DFT results

When monoclinic Rb2Cu2PuTe4 (C2/m, No. 12) is calculated with r2SCAN+rVV10, the minimum copper–tellurium bond distance d_min is 2.64 angstrom, the minimum plutonium–tellurium bond distance d_min is 3.06 angstrom and the minimum rubidium–tellurium bond distance d_min is 3.61 angstrom.

When orthorhombic Pd4Zn8In (Pmm2, No. 25) is calculated with r2SCAN, the closest Zn–Zn contact distance is 2.55 angstrom, the minimum palladium–zinc bond distance d_min is 2.63 angstrom and the minimum zinc–indium bond distance d_min is 2.64 angstrom.

When V2CrRh5 (Pbam) is calculated with r2SCAN, the minimum vanadium–rhodium bond distance d_min is 2.60 angstrom and the minimum chromium–rhodium bond distance d_min is 2.61 angstrom.

When tetragonal Tl8Bi (I4/mmm, No. 139) is calculated with r2SCAN, the minimum thallium–bismuth bond distance d_min is 3.41 angstrom and the closest Tl–Tl contact distance is 3.43 angstrom.